Simulation summary

Q: What does r2SCAN+rVV10 give for PdNbSbO<sub>5</sub> (Pm)?
A: The magnetic moment is 0.00 μB per formula unit.